DFT results

Crystal & Symmetry & Method & Result \\
\hline
CsCuCl₂ (cesium copper chloride) & I4/mcm, No. 140 & DFT (r2SCAN) & unit cell volume (Z = 4) 529.4 Å³ \\
V3B4 & Immm & DFT-LDA & volume of the conventional unit cell 113.9 Å³; number of formula units Z 2 \\
zinc blende indium monoantimonide & - & DFT (PBE) & conventional cell volume 292.0 Å³; number of formula units Z 4 \\
LiScIrSb & F-43m & DFT (PBE) & volume of the unit cell (Z = 4) 268.6 Å³ \\
As1 B6 N5 & P6̄2m, No. 189 & GFN1-xTB (tight binding) & cell volume V 117.3 Å³; number of formula units Z 1 \\
intermetallic Al₉Ni₄Pt₂ & R3, No. 146 & DFT (PBEsol) & cell volume (hexagonal axes) 645.7 Å³; number of atoms in the cell 45 \\
As3 Ba2 P2 Sb1 & P1, No. 1 & PET-OMAD-S (machine-learned potential) & volume of the conventional unit cell 218.7 Å³; number of formula units Z 1 \\
matlockite-type BaFCl & P4/nmm, No. 129 & DFT-LDA & volume of the unit cell 130.1 Å³; number of atoms in the cell 6 \\
Se2 Te3 Zn5 & I4̄m2, No. 119 & Stillinger-Weber (force field) & unit cell volume 523.1 Å³; number of formula units Z 2 \\
orthorhombic silicon(IV) selenide & - & r2SCAN+D4 & conventional cell volume 341.3 Å³; number of atoms in the cell 12; volume per atom 28.44 Å³ \\
LaInSe₂ (lanthanum indium selenide) & P2₁, No. 4 & rMS-RPBEl & conventional cell volume (8 atoms) 228.2 Å³; volume per atom 28.53 Å³ \\
TiAu2Al & Fm-3m & DFT (PBEsol) & unit cell volume (Z = 4) 259.0 Å³; volume per atom 16.19 Å³ \\
Cs₂Pb₂O₃ (cesium lead oxide) & I2₁3, No. 199 & DFT (r2SCAN) & unit cell volume (Z = 4) 759.9 Å³ \\
Ru₄BeSi₂ (ruthenium beryllium silicide) & Pnma, No. 62 & DFT (r2SCAN) & cell volume V 340.8 Å³; number of formula units Z 4 \\
BaSrAu2Sn & C2 & DFT (r2SCAN) & conventional cell volume 290.1 Å³; number of atoms in the cell 10 \\
rutile WO2 & P42/mnm & PBE+D3(BJ) & cell volume 67.03 Å³; number of formula units Z 2 \\